According to r2SCAN with HSE06 band edges, N on P's site in marcasite-type FeP2 in Pnnm has a charge-state transition level (+1/0) referenced to the VBM of 0.70 eV and a charge-state transition level (+1/0) under the CBM of 0.87 eV. According to r2SCAN with HSE06 band edges, the Yᵢ defect in fergusonite NbYO₄ in C2/c (remark: further charges may be stable) has a charge-state transition level (-2/-3) referenced to the VBM of 4.81 eV and a charge-state transition level (-2/-3) under the CBM of 0.43 eV. At the HSE level, O on F's site in SrZnF4 in I41/a shows a charge-state transition level (+2/+1) referenced to the VBM of 1.20 eV, a charge-state transition level (+2/+1) under the CBM of 6.41 eV, a charge-state transition level (+1/0) referenced to the VBM of 1.74 eV, a charge-state transition level (+1/0) under the CBM of 5.86 eV, a charge-state transition level (0/-1) referenced to the VBM of 3.64 eV and a charge-state transition level (0/-1) under the CBM of 3.96 eV. At the HSE level, the Mg_Sc defect in InScSe₂ in R3m shows a charge-state transition level (0/-1) referenced to the VBM of 0.00 eV and a charge-state transition level (0/-1) under the CBM of 0.40 eV.